Calculated properties

| Crystal | Space group | Functional | Result |
|---|---|---|---|
| Sr4PSbI2 | P2/m | PET-MAD-S 1.6 (machine-learned potential) | unit cell volume (8 atoms) 298.6 Å³ |
| MgCdPbZnSe$_{4}$ | I-4, tetragonal | PBEsol | unit-cell volume 452.0 Å³; number of atoms in the cell 16 |
| tantalum disulfide | R-3m, rhombohedral | HSE06+D3(BJ) | cell volume (hexagonal axes) 165.9 Å³; number of atoms in the cell 9 |
| Y5Ni2Bi | I4/mcm | r²SCAN | unit cell volume (Z = 4) 801.0 Å³; volume per atom 25.03 Å³ |
| Sn$_{2}$In$_{2}$Te$_{5}$ | P-3m1, trigonal | rVV10 | unit cell volume (Z = 1) 297.7 Å³ |
| Co$_{6}$PdPtNi | Cm, monoclinic | EAM (force field) | unit-cell volume (Z = 2) 214.3 Å³; volume per atom 11.91 Å³ |
| ordered Sn$_{0.5}$Ge$_{2.5}$C | Cmm2, orthorhombic | WC | conventional cell volume (16 atoms) 289.5 Å³; volume per atom 18.09 Å³ |
| SrCd$_{2}$O$_{3}$ | P-3m1, trigonal | MACE-MPA-0 (machine-learned potential) | volume of the conventional unit cell 88.70 Å³; number of atoms in the cell 6 |
| Pd$_{9}$Zn$_{9}$Si$_{2}$ | P2$_{1}$/c, monoclinic | r²SCAN | volume of the unit cell 1163 Å³; number of atoms in the cell 80; volume per atom 14.54 Å³ |
| MnRh | Pm-3m, cubic | LDA | conventional cell volume (Z = 1) 25.77 Å³ |
| Li2MnBN4 | I-4 | PBE | unit cell volume (16 atoms) 151.0 Å³ |
| selenium trioxide | R-3c, rhombohedral | PET-MAD-S 1.6 (machine-learned potential) | unit-cell volume (hexagonal axes, 24 atoms) 226.6 Å³ |
| BaNi2TiO6 | Ama2 | r2SCAN+U | volume of the unit cell (40 atoms) 548.0 Å³; volume per atom 13.70 Å³ |
| Pb$_{2}$CdSnTe$_{4}$ | R3m, rhombohedral | PBEsol | unit cell volume (hexagonal axes) 747.3 Å³; number of atoms in the cell 24; volume per atom 31.14 Å³ |
| Ni$_{4}$AuAl$_{3}$ | P4/mmm, tetragonal | PBEsol | cell volume V (8 atoms) 97.53 Å³; volume per atom 12.19 Å³ |
| Cs$_{2}$SbI$_{5}$ | I4mm, tetragonal | r2SCAN+rVV10 | unit cell volume 779.4 Å³; number of atoms in the cell 16 |
| BaRh$_{2}$Sb | R-3m, rhombohedral | r2SCAN+rVV10 | conventional cell volume (hexagonal axes, Z = 3) 292.2 Å³ |
| Cu$_{4}$Sb | I4/m, tetragonal | SOGGA | unit cell volume (Z = 2) 133.7 Å³; volume per atom 13.37 Å³ |
| ZnGa2GeN4 | Pmn21 | r2SCAN+rVV10 | cell volume V (16 atoms) 180.5 Å³ |
| Cd2HfTiO6 | R3 | PBE | volume of the unit cell (hexagonal axes) 388.0 Å³; number of formula units Z 3 |
| Zn$_{7}$Rh(O$_{2}$)$_{8}$ | P-1, triclinic | r²SCAN | unit cell volume (24 atoms) 234.2 Å³ |
| InSnF6 | R-3 | r²SCAN | cell volume (hexagonal axes) 400.6 Å³; number of atoms in the cell 24 |
| PtIn | C2/m, monoclinic | r²SCAN | unit cell volume (Z = 10) 377.2 Å³ |
| monoclinic Tl2ThI4Br2 | C2/m | r2SCAN+rVV10 | volume of the conventional unit cell (Z = 2) 732.2 Å³ |